{"compound": "TaNb₃Co₄Si₄", "space_group": "P4̄3m", "method": "HSE06", "formation energy from the elements [eV/atom]": -0.55}
{"compound": "CaSn₂", "space_group": "Cmcm", "method": "HSE06", "formation energy from the elements [eV/atom]": -0.38}